DFT results

Mobile holes (h⁺) in BaN10Si7 in Pc, no. 7 was studied in r2SCAN+SOC, where its Seebeck coefficient at 600 K (doping 1e+18 per cm³) equals 733 μV/K, its Seebeck coefficient at 600 K (doping 1e+19 per cm³) equals 535 μV/K, its Seebeck coefficient at 600 K (doping 1e+20 per cm³) equals 337 μV/K and its Seebeck coefficient at 600 K (doping 1e+21 per cm³) equals 143 μV/K.

CrLaSi2 in Cmcm, no. 63 was studied in GGA-PBEsol (remark: not the ground state), where its energy of formation equals -0.51 eV/atom.

As3PSe3Y8 in R-3m, no. 166 was studied in r2SCAN+rVV10, where its shear modulus equals 48.9 GPa, its Young's modulus equals 121 GPa, its Poisson ratio equals 0.24, its density equals 5.31 g/cm³, its hydrostatic bulk modulus equals 77.1 GPa and its universal anisotropy index equals 0.72.

GaN8Sc6Y in C2, no. 5 was studied in PET-OMAD-S (machine-learned potential), where its energy of formation equals -1.77 eV/atom.

Within r²SCAN, Ca3N2 in P-3m1 (+2.4% biaxial strain in the (10-10) plane) (remark: without LO-TO splitting) is found to have a top optical phonon of 426 cm-1.

Within r2SCAN+SOC, mobile holes (h⁺) in clausthalite (PbSe) (remark: The undoped crystal's own electrons and holes change the coefficient by 10 μV/K or more up to 10¹⁸ per cm³ at 300 K, up to 10¹⁹ at 600 K and up to 10²⁰ at 900 K, and the second set's often at heavier doping and lower temperature too. Those values hang on the gap, and on giving electrons and holes the same relaxation time. r2SCAN usually makes a gap too narrow. HSE06 gives these bands a gap of 0.14 eV) is found to have a Seebeck coefficient at 900 K (doping 1e+18 per cm³) of 10 μV/K, a Seebeck coefficient at 900 K (doping 1e+19 per cm³) of 97 μV/K, a Seebeck coefficient at 900 K (doping 1e+20 per cm³) of 207 μV/K and a Seebeck coefficient at 900 K (doping 1e+21 per cm³) of 128 μV/K.

Within r2SCAN+rVV10 with HSE06 band edges, the Te_i defect in Mg2STe in P3m1, no. 156 (at the chemical potential limit most favorable to the defect) is found to have a formation energy with Fermi level in mid gap of 1.79 eV.

Within vdW-DF-cx, Al5InP3Sb3 in P3m1, no. 156 is found to have an energy of formation of -0.24 eV/atom.